compound; symmetry; method; net magnetic moment [μB per formula unit]
Ca4Ga2As2S3; P-6m2; r2SCAN meta-GGA; 0.00